crystal & symmetry & case & method & remark & result \\
\hline
Ir4SiGe & Pmc21 & 1 + 1 superlattice & MS1 & doubtful: it includes the strain energy of another functional's geometry & formation energy from the elements -0.23 eV atom⁻¹ \\
CuScHfS4 & Imma & - & r2SCAN + spin-orbit coupling & The undoped crystal's own electrons and holes change the coefficient by 10 μV/K or more up to 10¹⁸ per cm³ at 300 K, up to 10¹⁹ at 600 K and up to 10²⁰ at 900 K, and the second set's often at heavier doping and lower temperature too. Those values, of which some even have their sign reversed, hang on the gap, and on giving electrons and holes the same relaxation time. r2SCAN usually makes a gap too narrow. HSE06 gives these bands a gap of 0.89 eV & a-axis Seebeck coefficient α$_a$ (undoped, T = 300 K) -26 μV K⁻¹; a-axis Seebeck coefficient α$_a$ (undoped, T = 600 K) -17 μV K⁻¹; a-axis Seebeck coefficient α$_a$ (undoped, T = 900 K) -21 μV K⁻¹; Seebeck coefficient S$_b$ of the undoped material at room temperature -241 μV K⁻¹; Seebeck coefficient S$_b$ of the undoped material at 600 K -95 μV K⁻¹; Seebeck coefficient S$_b$ of the undoped material at 900 K -59 μV K⁻¹ \\
Y$_2$SiO$_5$ & P2$_1$/c & Mg substitutional on Y, lattice site 4e (0.03, 0.13, 0.23), growth environment where the defect forms most readily & r2SCAN with HSE06 band edges & further charges may be stable & formation energy in the +2 charge state with the Fermi level at the valence band maximum 0.63 eV; formation energy in the +1 charge state with the Fermi level at the valence band maximum 1.45 eV; formation energy in the 0 charge state with the Fermi level at the valence band maximum 2.09 eV; formation energy in the -1 charge state with the Fermi level at the valence band maximum 3.33 eV \\
Mg2Mn3AlS8 & C2/m & - & r²SCAN & the magnetic order is undecided & total magnetic moment per atom 0.27 μ_B/atom \\
CuCeS$_2$ & P2$_1$/c & - & r2SCAN and PBEsol+U & - & total (electronic + ionic) dielectric constant 21.0 \\
Al$_5$Pt$_3$Ba & Cmcm & - & r²SCAN & - & elastic constant C$_{44}$ 34.8 GPa; elastic constant C$_{55}$ 43.3 GPa; elastic constant C$_{66}$ 52.7 GPa \\
Al$_3$Rh$_2$NiTi$_2$Hf & Amm2 & - & r²SCAN & - & R(450 nm) 55 %; R(550 nm) 54 %; R(633 nm) 55 %; R(650 nm) 55 % \\
BiSb$_7$Te$_{12}$ & C2/m & Te on the Sb site, 4i site at (0.39, 0, 0.19) & r2SCAN+rVV10 with HSE06 band edges & further charges may be stable & ε(+1/-1) − E$_v$ 0.28 eV; E$_c$ − ε(+1/-1) 0.20 eV \\